Er2AlSi3 (Pnma); r2SCAN (remark: 4f moments left out); magnetic moment 0.00 μB per atom
ordered Mg0.2Cd0.2Zn0.6S (R3m), (0001) plane strained biaxially by -2%; PBEsol; lowest optical phonon at the zone centre (negative if imaginary) 30.98 cm⁻¹; mean electronic relative permittivity 5.734; long-wavelength refractive index (mean over directions) 2.395; birefringence (extraordinary less ordinary index) 0.021
ScYRb2Se3S (Pm); PBEsol; mean electronic relative permittivity 5.997; long-wavelength refractive index (mean over directions) 2.449
PbSbSe2F (P4/nmm); r²SCAN+rVV10 shifted to the HSE06 gap; refractive index at long wavelengths 5.63; electronic permittivity 31.7; birefringence at long wavelengths 3.433; birefringence at 589 nm 0.869; onset of direct absorption at 1 per μm 0.38 eV
cubic CeO2, (111) plane strained biaxially by +1%; LAK; energy relative to the unstrained cell 1.433 meV/atom; mean in-plane stress, positive in tension 1.977 GPa
NiMn3Sc2 (P63/mmc); r2SCAN; mean spins with what they induce (Mn) 2.76 μB
YLaO3 (P-3m1), -1% axial strain in the [0001] direction; r2SCAN; mean transverse strain 0.256 %
Rh4TiSc3SbTe3 (P-42m); r2SCAN; volume 20.2 Å³ per atom
ZnSc2N (Cmcm); r²SCAN+rVV10; volume 14.9 Å³ per atom
Zr5RuRh2 (Pbam); r2SCAN; reflectance (450 nm) 53 %; reflectance (550 nm) 57 %; reflectance (633 nm) 62 %; reflectance (650 nm) 62 %
Ca3Sr2Ba (P4/mmm), (100) plane strained biaxially by +1%; PBEsol; calculated band gap 0.00 eV
MnAu6Ge (I4/mmm); r²SCAN+SOC; magnetic anisotropy constant -1.22 MJ/m³; magnetic anisotropy energy -1.1 meV per magnetic atom; spin magnetisation 0.36 T
In2Au3Ba8 (Cmmm); r2SCAN; states at the Fermi level per eV per atom of its element (Ba 5d) 0.95; states at the Fermi level per eV per atom of its element (Au 5d) 0.036; states at the Fermi level per eV per atom of its element (In 5s) 0.020; states at the Fermi level per eV per atom of its element (In 5p) 1.01
AlIrSc (Pnma); r2SCAN; states at the Fermi level 0.54 per eV per atom
Bi2Pb2Ba (R-3m); r²SCAN+rVV10; bulk modulus 32 GPa
Mo6AlNb (P4/mmm), (001) plane strained biaxially by +4.5%; r2SCAN; density of states within about 0.2 eV of the Fermi level 1.044 states/eV per atom; energy relative to the unstrained cell 64.59 meV/atom; mean in-plane stress, positive in tension 13.49 GPa